* LiCeTe2 (R-3m): r2SCAN+rVV10 electron DOS effective mass 2.0 m0, conduction band effective density of states Nc at 300 K 7.2e+19 per cm³, splitting between the lowest CB and the next like-spin CB 0.05 eV, density-of-states mass md* for holes 29 m0, Nv at 300 K 3.9e+21 per cm³, E(VB) − E(VB−1) in the spin channel of the valence-band maximum 0.63 eV
* Ni2Pt3O8 (C2/m): r2SCAN+U electron DOS effective mass 3.7 m0, conduction band effective density of states Nc at 300 K 1.8e+20 per cm³, splitting between the lowest CB and the next like-spin CB 0.46 eV, effective mass of holes 1.8 m0, density-of-states mass md* for holes 2.0 m0, Nv at 300 K 7e+19 per cm³
* potassium plumbate (Pnma, no. 62): r2SCAN electron DOS effective mass 0.52 m0, conduction band effective density of states Nc at 300 K 9.5e+18 per cm³, energy difference between the first and second conduction bands 0.62 eV, effective mass of holes 12 m0, density-of-states mass md* for holes 13 m0, Nv at 300 K 1.1e+21 per cm³
* Cu2AgPS4 (Pmn2_1, no. 31): r2SCAN electron DOS effective mass 0.27 m0, conduction band effective density of states Nc at 300 K 3.5e+18 per cm³, energy difference between the first and second conduction bands 0.38 eV, effective mass of holes 0.83 m0, density-of-states mass md* for holes 0.84 m0, Nv at 300 K 1.9e+19 per cm³
* C7H9LiO9S (P-1, no. 2): r2SCAN+rVV10 electron DOS effective mass 7.4 m0, conduction band effective density of states Nc at 300 K 5.1e+20 per cm³, energy difference between the first and second conduction bands 0.18 eV, effective mass of holes 5.6 m0, density-of-states mass md* for holes 6.5 m0, Nv at 300 K 4.1e+20 per cm³
* Rb4P3 (Cmcm): r2SCAN+rVV10 electron DOS effective mass 2.6 m0, conduction band effective density of states Nc at 300 K 1.1e+20 per cm³, splitting between the lowest CB and the next like-spin CB 0.00 eV, effective mass of holes 2.9 m0, density-of-states mass md* for holes 3.8 m0, Nv at 300 K 1.8e+20 per cm³
* ZnCrO4 (P21/c): r2SCAN electron DOS effective mass 4.2 m0, conduction band effective density of states Nc at 300 K 2.1e+20 per cm³, energy difference between the first and second conduction bands 0.06 eV, effective mass of holes 4.8 m0, density-of-states mass md* for holes 7.4 m0, Nv at 300 K 5.1e+20 per cm³
* HgCrBr3 (R-3): r2SCAN+U+rVV10 electron DOS effective mass 6.3 m0, conduction band effective density of states Nc at 300 K 4e+20 per cm³, splitting between the lowest CB and the next like-spin CB 0.00 eV, energy separation to the opposite-spin conduction band minimum 1.24 eV, effective mass of holes 0.64 m0, density-of-states mass md* for holes 0.78 m0
* OsTiCaO6 (C2, no. 5): r2SCAN electron DOS effective mass 8.5 m0, conduction band effective density of states Nc at 300 K 6.2e+20 per cm³, splitting between the lowest CB and the next like-spin CB 0.01 eV, effective mass of holes 48 m0, density-of-states mass md* for holes 19 m0, Nv at 300 K 2.1e+21 per cm³
* InZnRbBr4 (P2_1/m, no. 11): r2SCAN+rVV10 electron DOS effective mass 0.77 m0, conduction band effective density of states Nc at 300 K 1.7e+19 per cm³, energy difference between the first and second conduction bands 0.57 eV, effective mass of holes 1.6 m0, density-of-states mass md* for holes 2.5 m0, Nv at 300 K 1e+20 per cm³
* sulfuric acid monohydrate (P2_12_12_1, no. 19): r2SCAN+rVV10 electron DOS effective mass 0.52 m0, conduction band effective density of states Nc at 300 K 9.3e+18 per cm³, energy difference between the first and second conduction bands 2.11 eV, effective mass of holes 14 m0, density-of-states mass md* for holes 18 m0, Nv at 300 K 1.9e+21 per cm³
* Ga2MnBr6Cl2 (C2/m, no. 12): r2SCAN+U+rVV10 electron DOS effective mass 0.56 m0, conduction band effective density of states Nc at 300 K 1.1e+19 per cm³, splitting between the lowest CB and the next like-spin CB 0.43 eV, effective mass of holes 4.1 m0, density-of-states mass md* for holes 5.0 m0, Nv at 300 K 2.8e+20 per cm³
* InTlO2 (R-3m, no. 166): r2SCAN electron DOS effective mass 0.60 m0, conduction band effective density of states Nc at 300 K 1.2e+19 per cm³, energy difference between the first and second conduction bands 4.91 eV, effective mass of holes 0.69 m0, density-of-states mass md* for holes 3.0 m0, Nv at 300 K 1.3e+20 per cm³
* NbCuCs2S4 (Fddd, no. 70): r2SCAN+rVV10 electron DOS effective mass 3.1 m0, conduction band effective density of states Nc at 300 K 1.4e+20 per cm³, energy difference between the first and second conduction bands 0.00 eV, effective mass of holes 2.9 m0, density-of-states mass md* for holes 7.7 m0, Nv at 300 K 5.4e+20 per cm³
* WTl2Br6 (I4/m, no. 87): r2SCAN+U+rVV10 electron DOS effective mass 3.0 m0, conduction band effective density of states Nc at 300 K 1.3e+20 per cm³, splitting between the lowest CB and the next like-spin CB 1.08 eV, effective mass of holes 2.0 m0, density-of-states mass md* for holes 3.1 m0, Nv at 300 K 1.4e+20 per cm³
* W2Cs3Cl9 (P6_3/mmc, no. 194): r2SCAN+U+rVV10 electron DOS effective mass 7.8 m0, conduction band effective density of states Nc at 300 K 5.5e+20 per cm³, splitting between the lowest CB and the next like-spin CB 0.00 eV, effective mass of holes 5.6 m0, density-of-states mass md* for holes 7.7 m0, Nv at 300 K 5.4e+20 per cm³
* Fr2NaTlCl6 (Fm-3m): r2SCAN+rVV10 electron DOS effective mass 0.46 m0, conduction band effective density of states Nc at 300 K 7.8e+18 per cm³, energy difference between the first and second conduction bands 4.09 eV, effective mass of holes 3.2 m0, density-of-states mass md* for holes 11 m0, Nv at 300 K 8.9e+20 per cm³
* Ca3GeSe4 (Pmm2): r2SCAN+rVV10 electron DOS effective mass 0.87 m0, conduction band effective density of states Nc at 300 K 2.1e+19 per cm³, energy difference between the first and second conduction bands 1.05 eV, effective mass of holes 0.55 m0, density-of-states mass md* for holes 1.5 m0, Nv at 300 K 4.8e+19 per cm³
* Mn5Ba6O15 (R32, no. 155): r2SCAN+U electron DOS effective mass 4.3 m0, conduction band effective density of states Nc at 300 K 2.3e+20 per cm³, splitting between the lowest CB and the next like-spin CB 0.00 eV, effective mass of holes 41 m0, density-of-states mass md* for holes 19 m0, Nv at 300 K 2.1e+21 per cm³
* (H3O)FeMo2O8·2H2O (P1): r2SCAN+U+rVV10 electron DOS effective mass 26 m0, conduction band effective density of states Nc at 300 K 3.4e+21 per cm³, splitting between the lowest CB and the next like-spin CB 0.04 eV, effective mass of holes 14 m0, density-of-states mass md* for holes 7.9 m0, Nv at 300 K 5.5e+20 per cm³
* CaPb2P2 (P63/mmc): r2SCAN+rVV10 electron DOS effective mass 0.95 m0, conduction band effective density of states Nc at 300 K 2.3e+19 per cm³, energy difference between the first and second conduction bands 0.38 eV, effective mass of holes 0.25 m0, density-of-states mass md* for holes 0.30 m0, Nv at 300 K 4.1e+18 per cm³
* YAg3Sc2S6 (C2/m): r2SCAN electron DOS effective mass 3.7 m0, conduction band effective density of states Nc at 300 K 1.8e+20 per cm³, energy difference between the first and second conduction bands 0.03 eV, effective mass of holes 0.95 m0, density-of-states mass md* for holes 1.6 m0, Nv at 300 K 5.1e+19 per cm³
* quartz-type germanium dioxide: r2SCAN electron DOS effective mass 0.42 m0, conduction band effective density of states Nc at 300 K 6.8e+18 per cm³, energy difference between the first and second conduction bands 3.89 eV, effective mass of holes 8.1 m0, density-of-states mass md* for holes 24 m0, Nv at 300 K 3e+21 per cm³
* orthorhombic Cu2BaSe2: r2SCAN electron DOS effective mass 0.29 m0, conduction band effective density of states Nc at 300 K 3.8e+18 per cm³, energy difference between the first and second conduction bands 0.12 eV, effective mass of holes 0.62 m0, density-of-states mass md* for holes 0.81 m0, Nv at 300 K 1.8e+19 per cm³